We ran r2SCAN on ordered Ba1.75Ca0.25MnFeO6 [R3m] and found that its unit cell volume (hexagonal axes, 120 atoms) is 1432 Å³. When NaLaSn3Te5 [R3m] is calculated with HSE06+D3, the volume of the unit cell (hexagonal axes, 30 atoms) is 942.3 Å³. We ran r²SCAN+rVV10 on RbAgHfTe3 [P21/m] and found that its unit-cell volume is 381.2 Å³ and its number of formula units Z is 2. When Mg2Ta2O7 [C2/m] is calculated with HSE06, the unit cell volume (Z = 2) is 298.7 Å³. When Rb2SeBr3Cl3 [R-3m] is calculated with r²SCAN+D3(BJ), the unit cell volume (hexagonal axes, Z = 6) is 1616 Å³ and the volume per atom is 29.92 Å³. When ScAl4As5 [I-4] is calculated with AM05, the unit cell volume is 479.9 Å³ and the number of atoms in the cell is 20. When zinc blende magnesium monoxide is calculated with rigid-ion Morse (force field), the cell volume is 97.00 Å³, the number of formula units Z is 4 and the volume per atom is 12.13 Å³. We ran PBEsol on Au2GaTe3 [Cc] and found that its cell volume is 705.2 Å³, its number of atoms in the cell is 24 and its volume per atom is 29.38 Å³. We ran MACE-MPA-0 (machine-learned potential) on YCu2PS2 [I4/mmm] and found that its cell volume V (12 atoms) is 250.0 Å³ and its volume per atom is 20.83 Å³. We ran r2SCAN on antifluorite dilithium sulfide and found that its unit cell volume is 187.0 Å³ and its number of formula units Z is 4. We ran r2SCAN on ordered LiTa0.5Nb0.5O3 [R3] and found that its cell volume (hexagonal axes) is 316.2 Å³, its number of atoms in the cell is 30 and its volume per atom is 10.54 Å³. We ran r²SCAN+D4 on ordered Zr0.5Ti0.5Te2 [P-3m1] and found that its volume of the conventional unit cell (6 atoms) is 176.5 Å³.